DFT results

r2SCAN+U gives KNiH9C2O10 (P-1) (remark: the magnetic order is undecided) a total magnetic moment of 2.00 μB per formula unit.

r2SCAN+D3 predicts that niobium iron antimonide (F4̄3m) has a total magnetic moment of 0.00 μB per formula unit.

r2SCAN gives TlGaTi₄O₁₀ (I4/m) a total magnetic moment of 0.00 μB per formula unit.

r2SCAN predicts that TiTaC₂ (R3̄m) has a total magnetic moment of 0.00 μB per formula unit.

r2SCAN predicts that NiPd₅Ga₂ (Pbam) has a total magnetic moment of 1.32 μB per formula unit.

r2SCAN predicts that dicobalt silicide (P6̄2m) has a total magnetic moment of 2.03 μB per formula unit.

r2SCAN+U gives Fr₃CoF₇ (Pbam) a total magnetic moment of 1.00 μB per formula unit.

r2SCAN predicts that Al2GeTe (P-4m2) has a total magnetic moment of 0.00 μB per formula unit.

HSE06 gives K₂CoO₃ (C2/m) a total magnetic moment of 0.00 μB per formula unit.

r2SCAN+U gives Mg₃NiO₄ (Pm3̄m) a total magnetic moment of 0.00 μB per formula unit.

r2SCAN+rVV10 predicts that Si₂CO₂ (P3) has a total magnetic moment of 0.00 μB per formula unit.

r2SCAN predicts that Ba₃PuNb₂O₉ (P3̄m1) has a total magnetic moment of 0.00 μB per formula unit.

r2SCAN gives Y₂MnSeS₃ (R3̄m) (remark: another spin order may be lower) a total magnetic moment of 5.00 μB per formula unit.

PBE gives Li₄SiB (R3̄m) a total magnetic moment of 0.00 μB per formula unit.

r2SCAN gives L10 PdAg (P4/mmm) a total magnetic moment of 0.00 μB per formula unit.

r2SCAN predicts that ScFePd6 (Fm-3m) has a total magnetic moment of 4.25 μB per formula unit.